Computed values

We ran DFT (PBEsol) on BaSrAuSb (F-43m) and found that its lowest optical phonon at the zone centre (negative if imaginary) is 41.47 cm⁻¹, its mean linear thermal expansion coefficient at 300 K is 19.92 10⁻⁶/K, its mean Grüneisen parameter at 300 K is 1.821, its heat capacity at constant pressure at 300 K is 101.72 J/(mol K), its entropy at 298.15 K is 213.08 J/(mol K) and its birefringence (extraordinary less ordinary index) is 0.000.